DFT results

compound  symmetry  system  method  remark  result
Mg3(BO3)2  Pnnm  vacant oxygen site, site 8h at 0.2 0.7 0.36  r²SCAN with HSE06 band edges  -  no. of unpaired e⁻ (charge +2) 0.00; no. of unpaired e⁻ (charge 0) 0.00; no. of unpaired e⁻ (charge -1) 1; no. of unpaired e⁻ (charge -2) 0.00
α-ZnP2O6  C2/c  interstitial O  r²SCAN with HSE06 band edges  further charges may be stable  no. of unpaired e⁻ (charge +2) 0.00; no. of unpaired e⁻ (charge +1) 1; no. of unpaired e⁻ (charge 0) 0.00; no. of unpaired e⁻ (charge -2) 0.00
ZnGa2S4  P-42m  antisite sulfur on the zinc sublattice  r²SCAN with HSE06 band edges  further charges may be stable  no. of unpaired e⁻ (charge +3) 1; no. of unpaired e⁻ (charge +1) 1; no. of unpaired e⁻ (charge 0) 0.00; no. of unpaired e⁻ (charge -2) 0.00
BaCaMgSbP  Cmc2_1  nickel on the magnesium site  r²SCAN+rVV10 with HSE06 band edges  -  no. of unpaired e⁻ (charge +1) 3; no. of unpaired e⁻ (charge 0) 2; no. of unpaired e⁻ (charge -1) 1
baddeleyite-type HfO2  -  indium on the hafnium site  r²SCAN with HSE06 band edges  further charges may be stable  no. of unpaired e⁻ (charge +1) 0.00; no. of unpaired e⁻ (charge 0) 1; no. of unpaired e⁻ (charge -1) 0.00
Ba2Si3O8  P2_1  aluminum on the silicon site, site 2a at 0.47 0.53 0.81  r²SCAN with HSE06 band edges  -  no. of unpaired e⁻ (charge 0) 1; no. of unpaired e⁻ (charge -1) 0.00
CuNbO3  P2_1/c  titanium on the niobium site  r²SCAN with HSE06 band edges  further charges may be stable  no. of unpaired e⁻ (charge 0) 1; no. of unpaired e⁻ (charge -1) 0.00
Mg3SeS2  Immm  vacant sulfur site  r²SCAN with HSE06 band edges  further charges may be stable  no. of unpaired e⁻ (charge +2) 0.00; no. of unpaired e⁻ (charge +1) 1; no. of unpaired e⁻ (charge 0) 0.00
ordered Mg0.75Hg0.25Se  P-43m  chromium on the magnesium site  r²SCAN+rVV10 with HSE06 band edges  -  no. of unpaired e⁻ (charge +2) 2; no. of unpaired e⁻ (charge +1) 3; no. of unpaired e⁻ (charge 0) 4
NaCl-type MgSe  -  vacant selenium site  r²SCAN with HSE06 band edges  further charges may be stable  no. of unpaired e⁻ (charge +2) 0.00; no. of unpaired e⁻ (charge +1) 1; no. of unpaired e⁻ (charge 0) 0.00
Ra2In2O5  Ima2  vacant indium site, site 4b at 0.25 0.56 0.02  r²SCAN with HSE06 band edges  further charges may be stable  no. of unpaired e⁻ (charge +2) 1; no. of unpaired e⁻ (charge +1) 0.00; no. of unpaired e⁻ (charge 0) 1; no. of unpaired e⁻ (charge -1) 0.00; no. of unpaired e⁻ (charge -3) 0.00
La3CuGeS7  P6_3  vacant lanthanum site  r²SCAN with HSE06 band edges  further charges may be stable  no. of unpaired e⁻ (charge +1) 0.00; no. of unpaired e⁻ (charge -2) 1; no. of unpaired e⁻ (charge -3) 0.00
Hf3GeO8  I-42m  hafnium interstitial  r²SCAN with HSE06 band edges  further charges may be stable  no. of unpaired e⁻ (charge +4) 0.00; no. of unpaired e⁻ (charge +3) 1; no. of unpaired e⁻ (charge +2) 0.00; no. of unpaired e⁻ (charge +1) 1; no. of unpaired e⁻ (charge 0) 0.00
SrY2Si3O10  P-1  Mg on Y's site, site 2i at 0.34 0.24 0.69  r²SCAN with HSE06 band edges  further charges may be stable  no. of unpaired e⁻ (charge 0) 1; no. of unpaired e⁻ (charge -1) 0.00
Zn2TaN3  Cmc21  Al on Zn's site  r²SCAN with HSE06 band edges  -  no. of unpaired e⁻ (charge +1) 0.00; no. of unpaired e⁻ (charge 0) 1; no. of unpaired e⁻ (charge -1) 0.00
LiTaO2  P6_3/mmc  chlorine on the oxygen site  r²SCAN with HSE06 band edges  -  no. of unpaired e⁻ (charge +1) 0.00; no. of unpaired e⁻ (charge 0) 1